Calculated properties

crystal & theory & result \\
\hline
C2/m NbAs2(20-1) on P-3m1 CaMg2N2(10-11) & r²SCAN+rVV10 & minimum atom–atom distance between film and substrate 2.64 Å; potential step due to the interface dipole 1.80 eV \\
Cu (100) (Fm-3m)/SrTiO3 (100) (Pm-3m) & r²SCAN+rVV10 & minimum atom–atom distance between film and substrate 2.05 Å; potential step due to the interface dipole 0.60 eV \\
ScB12 (100) (Fm-3m)/ZnGeN2 (010) (Pna2_1) & r²SCAN+rVV10 & minimum atom–atom distance between film and substrate 1.47 Å; potential step due to the interface dipole 0.56 eV \\
Rh (100) (Fm-3m)/ZnTe (100) (F-43m) & r²SCAN+rVV10 & minimum atom–atom distance between film and substrate 2.50 Å; potential step due to the interface dipole -0.77 eV \\
Pt3Te4 (0001) (R-3m)/KH (110) (Fm-3m), lattice match 2 & r²SCAN+rVV10 & minimum atom–atom distance between film and substrate 3.31 Å; potential step due to the interface dipole 1.38 eV \\
Zr (0001) (P6_3/mmc)/LaRhO3 (110) (Pnma) & r²SCAN+rVV10 & minimum atom–atom distance between film and substrate 2.05 Å; potential step due to the interface dipole 1.49 eV \\
P63/mmc La(0001) on F-43m GaP(111)B & r²SCAN+rVV10 & minimum atom–atom distance between film and substrate 2.89 Å \\
LaZn (100) (Pm-3m)/SrGd2O4 (001) (Pnma) & r²SCAN+rVV10 & minimum atom–atom distance between film and substrate 1.96 Å; potential step due to the interface dipole 1.99 eV \\
P63/mmc Ru(10-10) on Fm-3m GeTe(100) & r²SCAN+rVV10 & minimum atom–atom distance between film and substrate 2.44 Å; potential step due to the interface dipole 0.38 eV \\
Pd3Te2 (010) (Cmcm)/BP (110) (F-43m) & r²SCAN+rVV10 & minimum atom–atom distance between film and substrate 2.17 Å; potential step due to the interface dipole -0.836 eV \\
Ti2AlN (0001) (P6_3/mmc)/Ga4GeO8 (20-1) (C2/m) & r²SCAN+rVV10 & minimum atom–atom distance between film and substrate 1.92 Å; potential step due to the interface dipole -1.40 eV \\
LaS (100) (Fm-3m)/AlGaAs2 (100) (P-4m2) [zincblende (110)] & r²SCAN+rVV10 & minimum atom–atom distance between film and substrate 2.86 Å; potential step due to the interface dipole -2.73 eV \\
Al (110) (Fm-3m)/BaSnO3 (110) (Pm-3m), lattice match 4 & r²SCAN+rVV10 & minimum atom–atom distance between film and substrate 1.81 Å; potential step due to the interface dipole -0.111 eV \\
ScSe (100) (Fm-3m)/ZnCO3 (10-14) (R-3c) & r²SCAN+rVV10 & minimum atom–atom distance between film and substrate 2.10 Å; potential step due to the interface dipole -0.551 eV \\
NiSi2 (110) (Fm-3m)/Bi2SiO5 (100) (Cmc2_1) & r²SCAN+rVV10 & minimum atom–atom distance between film and substrate 1.65 Å \\
CuAl2 (211) (I4/mcm)/SrCu2O2 (100) (I4_1/amd) & r²SCAN+rVV10 & minimum atom–atom distance between film and substrate 1.71 Å; potential step due to the interface dipole 1.10 eV \\
ScAl3 (100) (Pm-3m)/KN3 (112) (I4/mcm) & r²SCAN+rVV10 & minimum atom–atom distance between film and substrate 2.27 Å; potential step due to the interface dipole 2.16 eV \\
P-3m1 Ag2F(01-11) on R-3m RbNdS2(10-14) & r²SCAN+rVV10 & minimum atom–atom distance between film and substrate 2.31 Å; potential step due to the interface dipole 1.08 eV \\
Pnma CoB(210) on Pnma MoO3(100) & r²SCAN+rVV10 & minimum atom–atom distance between film and substrate 1.82 Å; potential step due to the interface dipole -1.24 eV \\
Fm-3m ZrC(100) on R3m InSe(0001) & r²SCAN+rVV10 & minimum atom–atom distance between film and substrate 3.00 Å; potential step due to the interface dipole -0.12 eV \\
YZn (100) (Pm-3m)/InSiTe3 (0001) (P-31m) & r²SCAN+rVV10 & minimum atom–atom distance between film and substrate 2.90 Å; potential step due to the interface dipole -1.56 eV \\
RuAl (111) (Pm-3m)/ZrO2 (111) (Fm-3m) & r²SCAN+rVV10 & minimum atom–atom distance between film and substrate 1.86 Å \\
HfN (100) (Fm-3m)/YVO4 (110) (I4_1/amd) & r²SCAN+rVV10 & minimum atom–atom distance between film and substrate 2.05 Å; potential step due to the interface dipole -2.48 eV \\
Fm-3m Al(100) on P4mm PbTiO3(210), fit 3 & r²SCAN+rVV10 & minimum atom–atom distance between film and substrate 1.79 Å; potential step due to the interface dipole 0.686 eV \\
LaPd3 (110) (Pm-3m)/Y3Al5O12 (110) (Ia-3d) & r²SCAN+rVV10 & minimum atom–atom distance between film and substrate 2.23 Å \\
SrMg2Bi2 (10-11) (P-3m1)/BaAu2P4 (111) (Fddd) & r²SCAN+rVV10 & minimum atom–atom distance between film and substrate 2.50 Å; potential step due to the interface dipole -0.338 eV \\
Pnma YAlO3(100) on P3221 SiO2(10-10), fit 2 & r²SCAN+rVV10 & minimum atom–atom distance between film and substrate 1.59 Å \\